Simulation summary

optB88-vdW predicts that orthorhombic Pt<sub>2</sub>PdPbO<sub>6</sub> (No. 65) has a unit cell volume of 255.9 Å³, a number of formula units Z of 2 and a volume per atom of 12.79 Å³.
WC gives HfCuP (P-6m2) a cell volume V of 43.59 Å³ and a number of formula units Z of 1.
Hartree-Fock predicts that cubic MoLiCs<sub>2</sub>F<sub>6</sub> (No. 225) has a unit cell volume of 707.2 Å³ and a number of atoms in the cell of 40.
DFT (PBEsol) predicts that triclinic Nb<sub>3</sub>HfTa<sub>4</sub>C<sub>4</sub> (No. 1) has a unit cell volume (Z = 1) of 167.1 Å³ and a volume per atom of 13.93 Å³.
PET-OMat-S (machine-learned potential) gives cubic MoNaK<sub>2</sub>F<sub>6</sub> (No. 225) a unit-cell volume of 656.3 Å³ and a number of formula units Z of 4.
r2SCAN meta-GGA predicts that orthorhombic ScCuBaS<sub>3</sub> (No. 63) has a cell volume V of 513.4 Å³ and a number of formula units Z of 4.
DFT (PBEsol) predicts that tetragonal PtCo<sub>2</sub>GeSi<sub>2</sub> (No. 123) has a volume of the conventional unit cell (Z = 1) of 73.66 Å³ and a volume per atom of 12.28 Å³.
rev-vdW-DF2 gives ZrTiPtSe6 (R3) a volume of the unit cell (hexagonal axes, 27 atoms) of 620.4 Å³ and a volume per atom of 22.98 Å³.